Q: What does r2SCAN+rVV10 give for Cd$_3$ZnTe$_4$ (P$\bar{4}$3m)?
A: The cell volume V is 263.8 Å³ and the number of formula units Z is 1.

Q: What does PBE+D3(BJ) give for 1T-TiSe2 (P-3m1)?
A: The cell volume V (Z = 1) is 61.48 Å³ and the volume per atom is 20.49 Å³.

Q: What does revPBE give for vacancy-ordered double perovskite Cs2SnBr6 (Fm-3m)?
A: The cell volume V (Z = 4) is 1635 Å³.

Task: estimate the DFT-r2SCAN result for Os$_2$Re$_3$ZrSc$_2$ (R$\bar{3}$m).
Answer: cell volume V (hexagonal axes) 1245 Å³ and number of atoms in the cell 72